DFT results

crystal, symmetry, functional, mean interatomic distance between arsenic and its 6 nearest neighbouring atoms [Å]
SbAs3, Fdd2, r²SCAN+D3(BJ), 2.894